Simulation summary

Within PBEsol, Co4Al4Si3Ge (I4mm) is found to have a unit-cell volume of 317.1 Å³ and a number of formula units Z of 2.

Ni2AuCuPb4 (P2/m) was studied in PBEsol, where its unit cell volume (Z = 1) equals 162.1 Å³ and its volume per atom equals 20.27 Å³.